DFT results

| compound | symmetry | method | remark | result |
|---|---|---|---|---|
| ZnAg₂SiS₂Te₂ | No. 5 | r²SCAN | - | cell volume V 396.6 Å³; number of formula units Z 2 |
| PdCa₄ | No. 221 | HSE | - | cell volume V (5 atoms) 188.5 Å³ |
| ZnRuZrHf | No. 139 | HISS | - | cell volume V (Z = 4) 280.7 Å³; volume per atom 17.54 Å³ |
| MoReS4 | P-6m2 | rev-vdW-DF2 | - | cell volume V (6 atoms) 105.9 Å³; volume per atom 17.64 Å³ |
| GaBa₃N₃ | No. 176 | GGA-PBEsol | - | cell volume V 311.9 Å³; number of formula units Z 2 |
| MoN | No. 194 | HSE | - | cell volume V (8 atoms) 78.14 Å³ |
| BaSeP2O8 | C2/m | GGA-PBEsol | - | cell volume V 333.0 Å³; number of atoms in the cell 24; volume per atom 13.88 Å³ |
| CaRhSn2 | Cmcm | MACE-MPA-0 (machine-learned potential) | - | cell volume V 366.1 Å³; number of atoms in the cell 16; volume per atom 22.88 Å³ |
| GaZnNi₂Y₄ | No. 166 | HSEsol | - | cell volume V (hexagonal axes) 490.8 Å³; number of formula units Z 3 |
| FeMn₃B₄ | No. 6 | HSE | doubtful | cell volume V (Z = 1) 71.63 Å³ |
| Eu₃S₄ | No. 220 | optB86b-vdW | - | cell volume V (Z = 4) 612.6 Å³ |
| ZnCd₂MgTe₄ | No. 156 | GGA-PBEsol | - | cell volume V 259.3 Å³; number of formula units Z 1 |
| LaCoAlGa | Cmc21 | PET-OMat-S (machine-learned potential) | - | cell volume V 305.6 Å³; number of formula units Z 4 |
| NbTi₃O₈ | No. 10 | GGA-PBE | - | cell volume V 132.2 Å³; number of atoms in the cell 12 |
| ZrAsBr | P3m1 | optB88-vdW | - | cell volume V 80.26 Å³; number of atoms in the cell 3; volume per atom 26.75 Å³ |
| rocksalt PbTe | No. 225 | GGA-PBEsol | - | cell volume V (Z = 4) 267.4 Å³ |
| Mo₂TaTi₂S₂ | No. 139 | r²SCAN | - | cell volume V (14 atoms) 233.2 Å³ |
| Rb | Im-3m | vdW-DF2 | - | cell volume V (2 atoms) 170.2 Å³ |
| BiSrAsO₆ | No. 149 | r²SCAN+D3(BJ) | - | cell volume V (9 atoms) 126.6 Å³; volume per atom 14.06 Å³ |
| Ga4PAs2Sb | Cm | GGA-PBEsol | - | cell volume V 374.5 Å³; number of formula units Z 2; volume per atom 23.40 Å³ |
| PbBa₂ | No. 62 | r²SCAN | - | cell volume V (Z = 4) 544.1 Å³; volume per atom 45.34 Å³ |
| In₂O₃ | No. 60 | PET-OMAD-S (machine-learned potential) | - | cell volume V (20 atoms) 247.5 Å³ |
| BeCdZn2S4 | Amm2 | GGA-PBEsol | - | cell volume V 307.3 Å³; number of atoms in the cell 16; volume per atom 19.20 Å³ |
| Al₃As₂Sb | No. 8 | GGA-PBE | - | cell volume V 616.7 Å³; number of atoms in the cell 24 |
| CuAg₂PSe₄ | No. 82 | r²SCAN | - | cell volume V 373.1 Å³; number of atoms in the cell 16; volume per atom 23.32 Å³ |
| Hf5Zr4Pt18 | F-43m | r²SCAN | - | cell volume V 1822 Å³; number of atoms in the cell 108 |
| Au₇Cu₂ | No. 162 | GGA-PBEsol | - | cell volume V (Z = 1) 143.5 Å³ |
| Ga₃Ir | No. 136 | GGA-PBEsol | - | cell volume V 278.2 Å³; number of atoms in the cell 16; volume per atom 17.39 Å³ |
| Sn₂BiNaO₆ | No. 44 | MACE-MPA-0 (machine-learned potential) | - | cell volume V 264.2 Å³; number of atoms in the cell 20 |
| ordered InTe₀.₅S₀.₅ | No. 59 | r²SCAN+rVV10 | - | cell volume V (16 atoms) 507.4 Å³ |
| InGeTe₂ | No. 166 | r²SCAN+rVV10 | - | cell volume V (hexagonal axes) 334.1 Å³; number of formula units Z 3 |
| GaLa₃O₆ | No. 36 | r²SCANh | - | cell volume V 629.6 Å³; number of atoms in the cell 40 |